Ca$_2$CuF$_6$ [Cmce]
functional: r2SCAN
remark: without LO-TO splitting
highest-frequency Γ mode without LO–TO splitting: 523 1/cm

AuPd2CoSn2 [P3m1]
functional: HSE06
remark: without LO-TO splitting
highest-frequency Γ mode without LO–TO splitting: 203 1/cm